Calculated properties

crystal, symmetry, theory, result
Pb3MgSe2Te2, R3m, HSE06, "unit cell volume (hexagonal axes, 24 atoms) 713.5 Å³"
SrSnSeTe, Pmm2, optB88-vdW, unit-cell volume (4 atoms) 133.7 Å³
Cd4HgSeTe4, P1, PET-MAD-S 1.6 (machine-learned potential), cell volume V 339.7 Å³; number of formula units Z 1
Li3Fe2SbO6, Cm, r2SCAN+U, unit-cell volume (Z = 2) 236.9 Å³; volume per atom 9.870 Å³